First-principles data

Tl₂BaGeTe₄ (space group I-42m, #121)
functional: hybrid DFT (HSE06)
theoretical E_g^dir: 0.99 eV

Tl6TeI2Cl2 (space group C2/m)
functional: r2SCAN+rVV10
theoretical E_g^dir: 1.62 eV
theoretical E_g (with SOC): 1.28 eV